DFT results

| Formula | Symmetry | System | Theory | Remark | Result |
|---|---|---|---|---|---|
| SrSnV2O8 | C2/c, no. 15 | - | DFT-r2SCAN | - | Fröhlich α (electrons) 5.23; conduction-band polaron binding energy 310 meV; hole Fröhlich coupling constant 6.07; average energy of the polar longitudinal-optic modes 55 meV |
| Sc3HfAg4 | I4/mmm, no. 139 | I4/mmm order with 50% unlike pairs | DFT-r2SCAN | - | average DOS within approximately ±0.4 eV of the Fermi level 0.959 states/eV per atom; E − E(P4/mmm ordering) 4.892 meV per atom |
| orthorhombic strontium zirconium trioxide | Pnma, no. 62 | -1% biaxial strain in the (001) plane | DFT-r2SCAN | - | lowest zone-center optical phonon frequency (negative if imaginary) 91.94 cm^-1; mean high-frequency relative permittivity 4.249; n_avg (long-wavelength limit, mean over directions) 2.061 |
| NbPt2 | Immm, no. 71 | - | HSEsol | - | lowest zone-center optical phonon frequency (negative if imaginary) 111.3 cm^-1 |
| RbLa4InTe4(001) surface | P2/m, no. 10 | - | r²SCAN+rVV10 | - | E_vac − EF 0.91 eV |
| MgCd7Te8 | F-43m, no. 216 | holes | r²SCAN with spin–orbit coupling | - | S at carrier concentration 1e+18 cm⁻³ and T = 900 K 629 uV/K; S at carrier concentration 1e+19 cm⁻³ and T = 900 K 433 uV/K; S at carrier concentration 1e+20 cm⁻³ and T = 900 K 241 uV/K; S at carrier concentration 1e+21 cm⁻³ and T = 900 K 87 uV/K |
| ScZrCuZn | F-43m, no. 216 | - | DFT-r2SCAN | - | real part of the dielectric function at 633 nm -2.2; dielectric loss factor ε″ at 633 nm wavelength 12 |
| Ta2W3Sn | Cmmm, no. 65 | - | PET-OMat-S (machine-learned potential) | - | polycrystalline shear modulus in the Voigt-Reuss-Hill approximation 57.75 GPa; E_VRH 159.5 GPa; Poisson's ratio (Voigt–Reuss–Hill average) 0.381; aggregate compressional wave velocity VP 4.283 km/s; transverse wave speed cT in a polycrystalline solid 1.880 km/s; Debye temperature from elastic constants 243.5 K |
| La3AgSnS7 | P63 | - | DFT-r2SCAN | signs depend on the cell's orientation | piezoelectric matrix element e14 (stress-charge form) -0.07 C m⁻²; piezoelectric matrix element e15 (stress-charge form) -0.13 C m⁻²; piezoelectric matrix element e31 (stress-charge form) -0.34 C m⁻²; piezoelectric matrix element e33 (stress-charge form) 1.13 C m⁻² |
| Ba2Sr2Bi2S | I4/mmm, no. 139 | electrons | r²SCAN with spin–orbit coupling | The undoped crystal's own electrons and holes change the coefficient by 10 μV/K or more up to 10¹⁸ per cm³ at 600 K and up to 10¹⁹ at 900 K, and the second set's often at heavier doping and lower temperature too. Those values hang on the gap, and on giving electrons and holes the same relaxation time. r2SCAN usually makes a gap too narrow | S at carrier concentration 1e+18 cm⁻³ and T = 900 K -118 uV/K; S at carrier concentration 1e+19 cm⁻³ and T = 900 K -279 uV/K; S at carrier concentration 1e+20 cm⁻³ and T = 900 K -154 uV/K; S at carrier concentration 1e+21 cm⁻³ and T = 900 K -85 uV/K |
| Rb4KMg3F12 | Im-3m, no. 229 | - | DFT-HSE06 | - | computed Eg (one spin channel) 9.41 eV |
| Y7CuIn8Te16 | Cm | (001) surface | DFT-r2SCAN | - | surface energy 0.14 J/m2 |